DFT results

We ran r²SCAN on La3Mn2N5 (Immm) and found that its nearest neighbours (Mn–N) is 1.97 Å and its nearest neighbours (La–N) is 2.54 Å. We ran r²SCAN on MnHf3Sc3Te2 (P-62m) and found that its density is 8.28 g/cm³. When LiRbGeF6 (P312) is calculated with HSE06, the theoretical band gap is 8.66 eV. When grossite Al4CaO7 is calculated with r²SCAN, the highest phonon frequency is 1007 cm-1, the highest longitudinal phonon frequency at gamma is 1007 cm-1, the mean phonon frequency is 466 cm-1, the Debye temperature of the mean phonon frequency is 894 K, the widest phonon gap is 0 cm-1 and the zero point energy is 86.7 meV/atom. We ran r²SCAN on Ga3Cu2Zr2 (Cmcm) and found that its electrons per atom (filled shells, Zr 4d) is 3.0, its band centre from the Fermi level (filled shells, Zr 4d) is -1.92 eV, its electrons per atom (filled shells, Cu 3d) is 9.7, its band centre from the Fermi level (filled shells, Cu 3d) is -3.35 eV, its electrons per atom (filled shells, Ga 4s) is 1.1 and its band centre from the Fermi level (filled shells, Ga 4s) is -6.98 eV. When OsCdCa2O6 (R3) is calculated with r²SCAN, the plasma frequency is 0.52 eV, the rms Fermi velocity is 0.74 ×10⁵ m/s, the resistivity times mean free path is 145 ×10⁻¹⁶ Ω m², the lowest plasma frequency is 0.45 eV, the highest plasma frequency is 0.64 eV and the resistivity times mean free path along best axis is 98.3 ×10⁻¹⁶ Ω m². When Au3NiAs8 (R-3) is calculated with r²SCAN (remark: metallic, and in good metals electrons carry most of the heat), the bulk over shear modulus is 2.26, the longitudinal sound speed is 4.34 km/s, the transverse sound speed is 2.29 km/s, the mean sound speed is 2.56 km/s, the Debye temperature is 285 K and the minimum lattice thermal conductivity is 0.69 W/(m K). We ran r²SCAN on Rh2Pt9Cu (P4/mmm) and found that its resistivity times mean free path along worst axis is 11.2 ×10⁻¹⁶ Ω m². When HgNa4P2 (R-3m) is calculated with r²SCAN+rVV10, the shear modulus is 13.7 GPa, the Young's modulus is 35.2 GPa, the Poisson ratio is 0.28, the density is 3.27 g/cm³, the hydrostatic bulk modulus is 26.8 GPa and the universal anisotropy index is 2.1. When SbB3N3 (P-3) is calculated with r²SCAN+rVV10, the density is 3.36 g/cm³, the energy above competing phases is 31 meV/atom and the cohesive energy is 6.33 eV/atom. When hole carriers in PtCs3H5 (P4/mbm) is calculated with r²SCAN with spin–orbit coupling, the Seebeck coefficient at 900 K (doping 1e+18 per cm³) is 609 μV/K, the Seebeck coefficient at 900 K (doping 1e+19 per cm³) is 412 μV/K, the Seebeck coefficient at 900 K (doping 1e+20 per cm³) is 222 μV/K and the Seebeck coefficient at 900 K (doping 1e+21 per cm³) is 76 μV/K. We ran rVV10 on N (P42/mnm) (at 2 GPa) and found that its lowest optical phonon at the zone centre (negative if imaginary) is 76.59 cm⁻¹. When BaNiN (Pnma) is calculated with r²SCAN, the states at the Fermi level per eV per atom of its element (Ba 5d) is 0.044, the states at the Fermi level per eV per atom of its element (Ni 3d) is 0.19 and the states at the Fermi level per eV per atom of its element (N 2p) is 0.11. We ran r²SCAN on CuYCaSe3 (P2_1/m) and found that its nearest neighbours (Cu–Se) is 2.48 Å, its nearest neighbours (Y–Se) is 2.81 Å and its nearest neighbours (Ca–Se) is 3.00 Å. When magnesium substituting for gallium (MgGa) in GaI3O9 (P6_3) is calculated with HSE06, the transition level above valence band (+1/-1) is 0.87 eV and the transition level below conduction band (+1/-1) is 4.04 eV. When the ordered ZnTe0.2Se0.8 (001) surface (I-4m2) (half a plane of Zn termination above Se, Zn, Se, Zn, Se, Zn and Se, from the bulk band edges) is calculated with r²SCAN, the surface ionization energy is 5.38 eV. We ran r²SCAN+rVV10 on the GaScCa2Te5 (100) surface (Cmc2_1) (GaScCa2Te5 termination above GaScCa2Te5) and found that its surface energy is 0.73 J/m2. We ran r²SCAN+rVV10 on CsRbMgI4 (P21/m) and found that its mean Bader charge (Cs) is 0.84 e, its mean Bader charge (Rb) is 0.84 e, its mean Bader charge (Mg) is 1.64 e and its mean Bader charge (I) is -0.83 e. When VNbO4 (C2/c) is calculated with r²SCAN+U, the Curie Weiss temperature is 9.5 K. When ReMgSr2O6 (C2/m) is calculated with HSE06, the sizes of the largest moments within atomic spheres (Re) is 0.45 μB. We ran r²SCAN+rVV10 on BaEuCu2Sb2 (P-3m1) and found that its reflectance (450 nm) is 41 %, its reflectance (550 nm) is 50 %, its reflectance (633 nm) is 49 % and its reflectance (650 nm) is 48 %. We ran HSE06 on the In4AuPdSr2 (010) surface (Amm2) (4.6 Å film) and found that its density of states within about 0.2 eV of the Fermi level is 0.655 states/eV per atom. We ran HSE06 on NiAs-type ScTe (-2% uniaxial strain along [1-100]) and found that its volume is 25.1 Å³/atom. When Sn3CoY (I4mm) is calculated with r²SCAN, the mean interband ε2 from 800 to 2500 nm is 39.